Calculated properties

## ZrRb2Cl4Br2 [C2/m]
r²SCAN results
unit cell volume (Z = 2): 567.9 Å³

## Rh5TlAl4 [P4/mmm]
r²SCAN results
unit cell volume (Z = 1): 141.4 Å³
volume per atom: 14.14 Å³

## ZrHfCa2Sb4 [P2/m]
vdW-DF2 results
unit cell volume: 243.0 Å³
number of formula units Z: 1

## Ti2ZrPb3O9 [P4mm]
GGA-PBEsol results
remark: doubtful: it relaxed to a cell whose proportions differ from the given one's by over 8%
unit cell volume (Z = 1): 197.1 Å³

## LuTe [P4/nmm]
LDA results
volume of the conventional unit cell: 100.6 Å³
number of formula units Z: 2
volume per atom: 25.15 Å³

## TiSiO4 [I41/amd]
HSE results
unit cell volume: 230.5 Å³
number of atoms in the cell: 24
volume per atom: 9.603 Å³

## ZnFeMn2 [I-4m2]
r²SCAN results
unit cell volume: 105.0 Å³
number of atoms in the cell: 8

## PtCo5 [P2/m]
GGA-PBEsol results
cell volume V: 68.05 Å³
number of formula units Z: 1

## CsCl-type RuAl
PW91 results
volume of the conventional unit cell: 27.14 Å³
number of formula units Z: 1

## Pd2Ba4Ge [I-42d]
r²SCAN results
unit cell volume (28 atoms): 975.5 Å³
volume per atom: 34.84 Å³

## GeSe [Imm2]
GGA-PBEsol results
cell volume (12 atoms): 289.9 Å³
volume per atom: 24.16 Å³

## BiDyRa2O6 [Fm-3m]
r2SCAN+rVV10 results
conventional cell volume: 648.8 Å³
number of atoms in the cell: 40
volume per atom: 16.22 Å³